Simulation summary

r²SCAN gives Ba5Pd2Au5 (C2/m) an electrons per atom (filled shells, Ba 5p) of 6.0, a band centre from the Fermi level (filled shells, Ba 5p) of -14.08 eV, an electrons per atom (filled shells, Pd 4d) of 9.7, a band centre from the Fermi level (filled shells, Pd 4d) of -2.44 eV, an electrons per atom (filled shells, Au 5d) of 9.8 and a band centre from the Fermi level (filled shells, Au 5d) of -4.52 eV.